DFT results

When 121Sb Mössbauer spectroscopy of antimony sulfochloride (No. 62) is calculated with r2SCAN+rVV10, the δ(Sb) relative to InSb is -7.16 mm/s, the e²qQ for Sb is 10.44 mm/s, the EFG tensor eigenvalue V_zz for Sb is -23.8 ×10²¹ V/m² and the antimony electric field gradient (EFG) asymmetry parameter is 0.17. We ran SevenNet-l3i5 (machine-learned potential) on gallium antimonate (No. 12) and found that its enthalpy of formation is -1.48 eV per atom. We ran HSE on Ca6 O8 Zr1 (No. 225) and found that its lattice contribution to the a-axis thermal conductivity at 300 K (HSE06 + BTE) is 6.93 W/(m K), its lattice thermal conductivity along the b axis at 300 K from the Boltzmann transport equation with HSE06 is 6.93 W/(m K), its HSE06 lattice thermal conductivity κ_lat in the c direction at 300 K from the phonon Boltzmann equation is 6.93 W/(m K), its phonon MFP at 50% of cumulative κ_L at 300 K from the HSE06 Boltzmann transport equation is 54.8 nm, its κ_L,avg (300 K, isotopically pure, BTE, HSE06) is 7.00 W/(m K) and its relative contribution of four-phonon processes to the scattering of heat-carrying modes at 300 K, from the Boltzmann transport equation with HSE06 is 4.6 %. When Au3P11 (Cm) is calculated with r²SCAN (remark: signs depend on the cell's orientation), the r33 Pockels coefficient is 1.49 pm/V, the r42 Pockels coefficient is -1.25 pm/V, the r11 Pockels coefficient is 1.04 pm/V, the r23 Pockels coefficient is -0.65 pm/V, the r13 Pockels coefficient is 0.65 pm/V and the r62 Pockels coefficient is -0.15 pm/V. We ran r2SCAN+D3(BJ) on YGaTe3 (Cmc21) and found that its lowest optical-branch frequency at the BZ center (negative for an imaginary mode) is 25.34 cm⁻¹. When Ga2 La1 Pt1 (No. 65) is calculated with r²SCAN, the distance from Pt to its farthest first-shell neighbor is 2.881 Å. When Ga2 Rh5 Ti1 (No. 139) is calculated with r²SCAN, the absorptive part of the interband relative permittivity at 0.5 eV is 57, the absorptive part of the interband relative permittivity at 0.75 eV is 64, the absorptive part of the interband relative permittivity at 1 eV is 48, the absorptive part of the interband relative permittivity at 1.25 eV is 45, the absorptive part of the interband relative permittivity at 1.5 eV is 36 and the absorptive part of the interband relative permittivity at 2 eV is 36. When B6 Mg4 O12 Se1 (No. 217) is calculated with r²SCAN, the single-crystal elastic constant C11 is 262 GPa, the single-crystal elastic constant C12 is 130 GPa and the single-crystal elastic constant C44 is 85.6 GPa.